DFT results

According to DFT (r2SCAN), Mg₂N₄SiTi (Pmn2₁, No. 31) has a unit-cell volume (16 atoms) of 183.3 Å³ and a volume per atom of 11.46 Å³. At the DFT (r2SCAN) level, scandium boride (Sc₂B₃) (I4/mmm, No. 139) shows a conventional cell volume (10 atoms) of 135.5 Å³ and a volume per atom of 13.55 Å³. At the DFT (r2SCAN) level, LiRuO3 (P21/m) shows a cell volume V (Z = 2) of 115.2 Å³. According to DFT (PBEsol), yttrium scandium indium phosphide (Y₂ScInP₄) (I4̄m2, No. 119) has a cell volume V of 335.1 Å³ and a number of formula units Z of 2. At the DFT (PBEsol) level, AsTe (Fm3̄m, No. 225) shows a unit-cell volume (Z = 4) of 200.3 Å³ and a volume per atom of 25.04 Å³. At the vdW-DF-cx level, titanium mercury sulfide (TiHgS₂) (R3̄m, No. 166) (remark: doubtful: it relaxed to a cell whose proportions differ from the given one's by over 8%) shows a unit cell volume (hexagonal axes) of 235.4 Å³ and a number of atoms in the cell of 12. According to r²SCAN+U, CrF₂MnO (P1, No. 1) has a cell volume of 1015 Å³, a number of atoms in the cell of 80 and a volume per atom of 12.69 Å³. At the DFT (PBEsol) level, tantalum niobium selenide (TaNb₂Se₃) (R32, No. 155) shows a unit-cell volume (hexagonal axes, 18 atoms) of 310.4 Å³.